Te in place of As at the interface of Al(001) on GaAs(001), ending in As, 1.56×10¹⁴ per cm² by DFT-r2SCAN (remark: an idealized interface; this method failed its lab check on Si and Ge) => shift of the electron barrier (doped less clean) -0.29 eV
Cl as an interstitial at the interface of NiSi(100) on Si(111), 1.3×10¹⁴ per cm² by DFT-r2SCAN (remark: another sort of site lies lower; a lone dopant may differ; an idealized interface; this method failed its lab check) => shift of the electron barrier (doped less clean) 0.15 eV
Pt/β-Ga2O3 junction, Pt(110) on β-Ga2O3(100), with Zr_Ga at the interface, 1.89·10¹⁴ at./cm² by DFT-HSE06 (remark: a lone dopant may differ; an idealized interface; the same calculation in r2SCAN failed its lab check on Si and Ge) => shift of the electron barrier (doped less clean) -0.12 eV
substitutional N on the C site at the Ti(0001)/4H-SiC(0001) interface, 3.05·10¹⁴ at./cm² by DFT-HSE06 (remark: carriers limit the shift; an idealized interface; the same calculation in r2SCAN failed its lab check on Si and Ge) => shift of the electron barrier (doped less clean) -0.46 eV
As_Ge at the NiGe(212)/Ge(001) interface, 1.55·10¹⁴ at./cm² by DFT-HSE06 (remark: a coarse k-mesh; an idealized interface; the same calculation in r2SCAN failed its lab check) => shift of the electron barrier (doped less clean) -0.13 eV
S_Si at the Ti5Si3(10-11)/Si(001) interface, 0.56·10¹⁴ at./cm² by DFT-r2SCAN (remark: another sort of site lies lower; an idealized interface; this method failed its lab check) => shift of the electron barrier (doped less clean) -0.01 eV
Ti5Si3(0001)/Si0.5Ge0.5(111), H interstitial at the interface, 1.88·10¹⁴ at./cm² by DFT-HSE06 (remark: an idealized interface; the same calculation in r2SCAN failed its lab check) => shift of the electron barrier (doped less clean) -0.06 eV
Zr in place of Mo at the interface of Mo(110) on 4H-SiC(0001), 0.61×10¹⁴ per cm² by DFT-r2SCAN (remark: an idealized interface; this method failed its lab check on Si and Ge) => shift of the electron barrier (doped less clean) 0.04 eV